First-principles data

[PBEsol] Hf4Ti2Si3Ge (Amm2): B0 = 151 GPa
[r2SCAN with HSE06 band edges] Zn4V2O9 (P21), V on Zn's site, site 2a at 0.28 0.7 0.39, in the growth that favours it most: formation energy with the Fermi level at midgap = -0.25 eV
[r2SCAN+rVV10] MoSi2-type Au2Al (I4/mmm), (110) surface: work function = 4.84 eV
[r2SCAN] rhombohedral ScInO (R-3m): mean atoms-in-molecules (AIM) basin volume for Sc = 10.2 Å³, mean atoms-in-molecules (AIM) basin volume for In = 29.1 Å³, mean atoms-in-molecules (AIM) basin volume for O = 13.6 Å³
[r2SCAN] LaPd2SnSb (P4/nmm): volume-normalised absorption cross-section of a small spherical particle in water over 400–700 nm = 20 μm²/μm³, volume-normalised absorption cross-section of a small spherical particle in water over 700–1350 nm = 8.6 μm²/μm³
[r2SCAN] θ-Al2O3 (C2/m), at 300 K: lattice component of thermal conductivity (κl) = 38 W/mK, isotopically pure lattice thermal conductivity = 38 W/mK, polycrystalline lattice thermal conductivity (100 nm grain size) = 22 W/mK, lattice thermal diffusivity αL = 14 mm²/s, ρc_v = 2.81 MJ/(m³ K), heat-capacity-weighted anharmonic linewidth (% of frequency) = 0.70; vs experimental value: Al2O3 (phase not stated): thermal conductivity = 0.4 W/(cm K), or 40 W/(m K) (ceramic, 99.5% Al2O3)
[r2SCAN] AgZn6Al2 (C2/m) (remark: metallic, and in good metals electrons carry most of the heat): B/G = 2.00, longitudinal acoustic velocity = 4.26 km s⁻¹, shear wave velocity = 2.33 km s⁻¹, Debye velocity = 2.60 km s⁻¹, characteristic Debye temperature Θ = 307 K, glass limit of κ_lat = 0.78 W/mK
[r2SCAN] rhombohedral Mg4Zn3Ga (R-3m): ρ × λ (worst axis) = 8.98 ×10⁻¹⁶ Ω m²
[r2SCAN] orthorhombic Tl2CaO4 (Cmcm): single-crystal elastic constant C11 = 212 GPa, single-crystal elastic constant C12 = 75.3 GPa, single-crystal elastic constant C13 = 83.0 GPa, single-crystal elastic constant C22 = 209 GPa, single-crystal elastic constant C23 = 111 GPa, single-crystal elastic constant C33 = 198 GPa
[r2SCAN] TiCu2Al3 (Cmmm): ρ × λ (worst axis) = 20.5 ×10⁻¹⁶ Ω m²
[r2SCAN with HSE06 band edges] Ti3AlC2/AlSb (001) (remark: this method failed its lab check): Ec − EF at the interface = 1.00 eV, EF − Ev at the interface = 0.57 eV
[r2SCAN] monoclinic Ir4Sn3Si (Pm): theoretical bandgap energy = 0.00 eV